DFT results

- Zr2Ni2InSb (No. 115): r2SCAN+rVV10, averaged at 300 K ⟨mh*⟩ 0.25 m0
- MoO3 (No. 8): r2SCAN+D4, averaged at 300 K ⟨mh*⟩ 1.79 m0
- BC2N (No. 25): r2SCAN+D4, averaged at 300 K ⟨mh*⟩ 0.36 m0
- LuCuSe2 (No. 156): r2SCAN, averaged at 300 K ⟨mh*⟩ 0.737 m0
- KCuP2Se5 (P21/c): r2SCAN+rVV10, averaged at 300 K ⟨mh*⟩ 2.69 m0
- Cd4BeS5 (I-4): a calculation of effective masses (r2SCAN on HSE06's structure, without spin-orbit coupling) ⟨mh*⟩ 1.01 m0, m*_DOS,e 0.20 m0, smallest principal value of the conduction-band effective mass tensor 0.20 m0, maximum directional electron effective mass 0.21 m0, energy of the next band above the CBM at the same k-point, relative to the CBM 2.96 eV, m*_DOS,h 2.47 m0
- LiMgGaTeO6 (No. 146): a calculation of effective masses (r2SCAN on HSE06's structure, without spin-orbit coupling) ⟨mh*⟩ 4.75 m0, m*_DOS,e 0.44 m0, smallest principal value of the conduction-band effective mass tensor 0.39 m0, energy of the next band above the CBM at the same k-point, relative to the CBM 4.76 eV, m*_DOS,h 12.01 m0, hole effective mass in the lightest direction 3.13 m0
- LaAgSe2 (No. 14): r2SCAN, averaged at 300 K ⟨mh*⟩ 0.49 m0
- In5P3S2Br2 (No. 44): r2SCAN+rVV10, averaged at 300 K ⟨mh*⟩ 0.41 m0
- Zn3Se2Br2 (No. 115): r2SCAN+rVV10, averaged at 300 K ⟨mh*⟩ 0.97 m0
- Na2TlBO3 (Pmmn): r2SCAN, averaged at 300 K ⟨mh*⟩ 0.91 m0
- orthorhombic CsSnBr3 (No. 62): r2SCAN+rVV10, averaged at 300 K ⟨mh*⟩ 0.11 m0
- AgSbS2 (Fdd2): r2SCAN+rVV10, averaged at 300 K ⟨mh*⟩ 0.23 m0
- SnBrCl (No. 62): r2SCAN+rVV10, averaged at 300 K ⟨mh*⟩ 1.397 m0
- InHfS4Cl (No. 59): r2SCAN+rVV10, averaged at 300 K ⟨mh*⟩ 1.01 m0
- BeIn2O4 (No. 139): a calculation of effective masses (r2SCAN on HSE06's structure, without spin-orbit coupling) ⟨mh*⟩ 1.36 m0, m*_DOS,e 0.17 m0, smallest principal value of the conduction-band effective mass tensor 0.17 m0, maximum directional electron effective mass 0.17 m0, energy of the next band above the CBM at the same k-point, relative to the CBM 3.89 eV, m*_DOS,h 3.50 m0
- wurtzite-stannite Cu2CdGeS4: r2SCAN, averaged at 300 K ⟨mh*⟩ 1.03 m0
- rhombohedral SbI3 (No. 148): r2SCAN+D3, averaged at 300 K ⟨mh*⟩ 2.381 m0
- Zn4GaPS4 (No. 82): r2SCAN, averaged at 300 K ⟨mh*⟩ 0.92 m0
- Li5AgAs2 (No. 115): a calculation of effective masses (r2SCAN on HSE06's structure, without spin-orbit coupling) ⟨mh*⟩ 0.33 m0, m*_DOS,e 0.49 m0, smallest principal value of the conduction-band effective mass tensor 0.25 m0, maximum directional electron effective mass 0.39 m0, energy of the next band above the CBM at the same k-point, relative to the CBM 0.38 eV, m*_DOS,h 0.82 m0
- Sr3ZnTa2O9 (P-3m1): r2SCAN, averaged at 300 K ⟨mh*⟩ 0.98 m0
- ThFeAsN (No. 129): r2SCAN, averaged at 300 K ⟨mh*⟩ 0.67 m0
- NaSi2N3 (No. 36): r2SCAN+rVV10, averaged at 300 K ⟨mh*⟩ 1.82 m0
- CdIn2Se4 (No. 121): r2SCAN+rVV10, averaged at 300 K ⟨mh*⟩ 0.65 m0